Calculations on the Sb<sub>Ge</sub>–Ga<sub>Ge</sub> complex in rutile GeO<sub>2</sub> with hybrid DFT (HSE06) (remark: shallow levels aren't counted) yield an only stable charge of 0 e.
Calculations on Se on Si's site next to interstitial N in diamond cubic Si (Fd-3m) with hybrid DFT (HSE06) (remark: shallow levels aren't counted) yield an only stable charge of 1 e.
Calculations on the V<sub>O</sub>–Na<sub>Cu</sub> complex in cuprite (Cu<sub>2</sub>O) with hybrid DFT (HSE06) (remark: shallow levels aren't counted) yield an only stable charge of 0 e.
With hybrid DFT (HSE06), we obtain for the C<sub>As</sub>–Be<sub>Ga</sub> complex in CuAu-type InGaAs<sub>2</sub> (long-range-ordered alloy) (remark: shallow levels aren't counted) an only stable charge of -2 e.